Computed values

Q: What does r2SCAN+U shifted to the HSE06 gap give for PbCd2Ni2O6 (space group C2/m)?
A: The n (λ = 589 nm, E nearly ⊥ ab) is 2.31, the refractive index along the b axis at 589 nm is 2.37 and the RI at 589 nm (vibration direction 10° from a) is 2.38.

Q: What does r2SCAN shifted to the HSE06 gap give for BrCuO4Tc (space group P-1)?
A: The refractive index at 589 nm in a direction 18° from the b axis is 2.48, the refractive index at 31° from [001] at a wavelength of 589 nm is 2.52 and the RI at 589 nm (vibration direction 26° from a) is 5.32.

Task: estimate the r2SCAN shifted to the HSE06 gap result for LiNbO2 (space group R3m).
Answer: no(589 nm) 3.46 and refractive index for 589 nm light polarised parallel to the c-axis 2.17

Task: estimate the r2SCAN+rVV10 shifted to the HSE06 gap result for C6H4N10S2Zn (space group C2/c).
Answer: index of refraction for 589 nm light polarized perpendicular to the bc-plane 1.79, refractive index along the b axis at 589 nm 1.93 and refractive index for 589 nm light polarised parallel to the c-axis 2.16

Task: estimate the r2SCAN+rVV10 shifted to the HSE06 gap result for NaTlWS4 (space group P21/m).
Answer: RI at 589 nm (vibration direction 7° from a) 2.62, refractive index along the b axis at 589 nm 2.73 and n (λ = 589 nm, E nearly ⊥ ab) 2.75

Task: estimate the r2SCAN+U shifted to the HSE06 gap result for MgCm2VO6 (space group C2/m).
Answer: refractive index along the b axis at 589 nm 2.21, refractive index at 20° from [001] at a wavelength of 589 nm 2.24 and RI at 589 nm (vibration direction 16° from a) 2.33

Q: What does r2SCAN shifted to the HSE06 gap give for Eu2B5O9Cl (space group Pnn2)?
A: The refractive index along the a axis at 589 nm is 1.69, the refractive index along the b axis at 589 nm is 1.70 and the refractive index for 589 nm light polarised parallel to the c-axis is 1.68.

Q: What does r2SCAN+rVV10 shifted to the HSE06 gap give for C10H12N2O4S (space group P-1)?
A: The RI at 589 nm (vibration direction 30° from a) is 1.58, the refractive index at 589 nm in a direction 30° from the b axis is 1.93 and the refractive index at 20° from [001] at a wavelength of 589 nm is 2.06.

Q: What does r2SCAN shifted to the HSE06 gap + SOC give for Bi4P6S18 (space group P21/c)?
A: The n (λ = 589 nm, E nearly ⊥ ab) is 3.06, the refractive index along the b axis at 589 nm is 3.30 and the RI at 589 nm (vibration direction 3° from a) is 3.37.

Q: What does r2SCAN shifted to the HSE06 gap give for Be2F8RbTl (space group C2/m)?
A: The refractive index along the b axis at 589 nm is 1.43, the refractive index along the a axis at 589 nm is 1.43 and the n(589 nm, E ⊥ ab) is 1.45.

Q: What does r2SCAN shifted to the HSE06 gap give for AgMnIO6 (space group P312)?
A: The no(589 nm) is 2.67 and the refractive index for 589 nm light polarised parallel to the c-axis is 2.51.

Q: What does r2SCAN shifted to the HSE06 gap give for Pm6WO12 (space group R-3)?
A: The no(589 nm) is 2.10 and the refractive index for 589 nm light polarised parallel to the c-axis is 2.06.

Q: What does r2SCAN shifted to the HSE06 gap give for Ba4AlSbO8 (space group Cmmm)?
A: The refractive index along the a axis at 589 nm is 1.97, the refractive index along the b axis at 589 nm is 1.98 and the refractive index for 589 nm light polarised parallel to the c-axis is 1.96.

Task: estimate the r2SCAN shifted to the HSE06 gap result for PRhTe (space group P21/c).
Answer: RI at 589 nm (vibration direction 36° from a) 4.56, refractive index along the b axis at 589 nm 5.13 and refractive index at 50° from [001] at a wavelength of 589 nm 5.37

Q: What does r2SCAN shifted to the HSE06 gap give for Zn2TiO4 (space group Imma)?
A: The refractive index along the a axis at 589 nm is 2.12, the refractive index along the b axis at 589 nm is 2.20 and the refractive index for 589 nm light polarised parallel to the c-axis is 2.28.
Experimentally, Zn2TiO4 (Fd-3m) has a refractive index of 2.17 (at 589 nm).

Q: What does r2SCAN+rVV10 shifted to the HSE06 gap give for CsKS2SeSi (space group C2/m)?
A: The refractive index along the b axis at 589 nm is 1.92, the refractive index at 589 nm nearly normal to the bc plane is 2.03 and the refractive index at 5° from [001] at a wavelength of 589 nm is 2.08.